Calculations on KBa2PaS5 (space group #71) with r2SCAN+rVV10 yield a band centre from the valence band top (filled shells, Pa 5f) of -1.36 eV, an electrons per atom (filled shells, S 3p) of 4.9 and a band centre from the valence band top (filled shells, S 3p) of -1.66 eV.

Calculations on CsFePuCl6 (space group #5) with r2SCAN+U yield a band centre from the valence band top (filled shells, Pu 5f) of -0.56 eV, an electrons per atom (filled shells, Cl 3p) of 5.5 and a band centre from the valence band top (filled shells, Cl 3p) of -2.78 eV.

With r2SCAN+rVV10, we obtain for LaY2ScS6 (space group #146) a band centre from the valence band top (filled shells, S 3p) of -1.59 eV.

Calculations on Ba2SnAsP (space group #11) with r2SCAN+rVV10 yield a band centre from the valence band top (filled shells, As 4s) of -9.88 eV, an electrons per atom (filled shells, As 4p) of 4.5, a band centre from the valence band top (filled shells, As 4p) of -1.69 eV, an electrons per atom (filled shells, P 3p) of 4.2 and a band centre from the valence band top (filled shells, P 3p) of -2.33 eV.